First-principles data

compound & symmetry & method & result \\
\hline
MnF₂·2H₂O & C2/m, No. 12 & r2SCAN+U+rVV10 & EFG Vzz (F) -2.52 ×10²¹ V/m²; F quadrupolar asymmetry parameter ηQ 0.88 \\
intermetallic LuNiGa₂ & Cmcm, No. 63 & r²SCAN & EFG Vzz (Lu) -11.3 ×10²¹ V/m²; Lu quadrupolar asymmetry parameter ηQ 0.86; abs(CQ) for Lu 952 MHz; max. NQR freq. (Lu) 188 MHz; EFG Vzz (Ni) 3.11 ×10²¹ V/m²; Ni quadrupolar asymmetry parameter ηQ 0.50 \\